First-principles data

Crystal; Method; Remark; Result
amorphous Al0.9Ca0.1O1.45 in contact with 4H-SiC; r2SCAN with hybrid band edges; a learned potential made the glass; hole tunneling barrier 3.159 eV
amorphous Ti0.6Si0.4O2 on GaN; r2SCAN with hybrid band edges; a learned potential made the glass; hole tunneling barrier 1.468 eV
Ru3Si on amorphous ZrO2; r2SCAN with HSE06 band edges; "a learned potential made the glass; doubtful"; ΦBp 3.50 eV
P-3m1 PdTe2(0001) on I-43d Bi4Ge3O12(110); r2SCAN+rVV10 with HSE06 band edges; this method failed a lab check: a barrier's change between two metals on one substrate; ΦBp 2.91 eV
Sc3Pd electrode on amorphous zirconia; r2SCAN with HSE06 band edges; "a learned potential made the glass; doubtful"; ΦBp 4.326 eV
amorphous Nd2Si2O7 on GaN; r2SCAN with hybrid band edges; "a learned potential made the glass; 4f levels left out"; hole tunneling barrier 0.964 eV
crystalline Ir3V electrode on amorphous hafnium silicate, interfacial oxygen 7 nm⁻²; r2SCAN with HSE06 band edges; "a learned potential made the glass; doubtful"; ΦBp 2.778 eV
Hf3Pt on amorphous Al2O3; r2SCAN with HSE06 band edges; "a learned potential made the glass; doubtful"; ΦBp 4.57 eV
amorphous Be0.2Ba0.8O in contact with gallium nitride; r2SCAN with hybrid band edges; a learned potential made the glass; hole tunneling barrier -0.133 eV
amorphous Zr0.1Ti0.9O2 in contact with 4H-SiC; r2SCAN with hybrid band edges; a learned potential made the glass; hole tunneling barrier 2.01 eV
largely disordered SrZr electrode on amorphous alumina; r2SCAN with HSE06 band edges; "a learned potential made the glass; doubtful"; ΦBp 5.448 eV
amorphous Si0.6Mg0.4O1.6 on 4H-SiC; r2SCAN with hybrid band edges; a learned potential made the glass; hole tunneling barrier 2.792 eV
largely disordered Ru3Ba electrode on amorphous hafnium oxide, interfacial oxygen 4.5 nm⁻²; r2SCAN with HSE06 band edges; "a learned potential made the glass; doubtful"; ΦBp 4.36 eV
CoPt(101) contact on lead telluride (111); r2SCAN+rVV10 with HSE06 band edges; this method failed a lab check: a barrier's change between two metals on one substrate; ΦBp 0.887 eV
AuLu electrode on amorphous alumina; r2SCAN with HSE06 band edges; "a learned potential made the glass; doubtful"; ΦBp 4.95 eV
AlCa electrode on amorphous alumina; r2SCAN with HSE06 band edges; "a learned potential made the glass; doubtful"; ΦBp 5.15 eV
amorphous Sm0.9Ta0.1O1.6 in contact with gallium nitride; r2SCAN with hybrid band edges; "a learned potential made the glass; 4f levels left out"; hole tunneling barrier 0.899 eV
Be3Co electrode on amorphous zirconia; r2SCAN with HSE06 band edges; "a learned potential made the glass; doubtful"; ΦBp 4.177 eV
crystalline PdZn electrode on amorphous hafnium silicate; r2SCAN with HSE06 band edges; "a learned potential made the glass; doubtful"; ΦBp 4.081 eV
amorphous Hf0.7B0.3O1.85 in contact with 4H-SiC; r2SCAN with hybrid band edges; a learned potential made the glass; hole tunneling barrier 2.457 eV
crystalline AgMg electrode on amorphous alumina; r2SCAN with HSE06 band edges; "a learned potential made the glass; doubtful"; ΦBp 5.121 eV
Fe3Hf electrode on amorphous hafnium oxide; r2SCAN with HSE06 band edges; "a learned potential made the glass; doubtful"; ΦBp 4.18 eV
crystalline IrNb electrode on amorphous zirconia; r2SCAN with HSE06 band edges; "a learned potential made the glass; doubtful"; ΦBp 3.73 eV
largely disordered CdTa on amorphous ZrO2 with 7 O/nm² between them; r2SCAN with HSE06 band edges; "a learned potential made the glass; doubtful"; ΦBp 3.846 eV
crystalline molybdenum mononitride electrode on amorphous zirconia, interfacial oxygen 4.5 nm⁻²; r2SCAN with HSE06 band edges; "a learned potential made the glass; doubtful"; ΦBp 3.11 eV
SnZn on amorphous ZrO2; r2SCAN with HSE06 band edges; "a learned potential made the glass; doubtful"; ΦBp 3.87 eV
amorphous La1O0.91N0.39 on 4H-SiC; r2SCAN with hybrid band edges; a learned potential made the glass; hole tunneling barrier 0.088 eV
largely disordered ReTl electrode on amorphous zirconia, interfacial oxygen 7 nm⁻²; r2SCAN with HSE06 band edges; "a learned potential made the glass; doubtful"; ΦBp 3.09 eV
amorphous Zr0.8Nb0.2O2.1 in contact with gallium nitride; r2SCAN with hybrid band edges; a learned potential made the glass; hole tunneling barrier 0.998 eV
crystalline gold electrode on amorphous alumina, interfacial oxygen 2 nm⁻²; r2SCAN with HSE06 band edges; "a learned potential made the glass; doubtful"; ΦBp 2.452 eV
Pt3Au electrode on amorphous hafnium oxide; r2SCAN with HSE06 band edges; "a learned potential made the glass; doubtful"; ΦBp 2.81 eV
AgSc on amorphous SiO2; r2SCAN with HSE06 band edges; "a learned potential made the glass; doubtful"; ΦBp 5.846 eV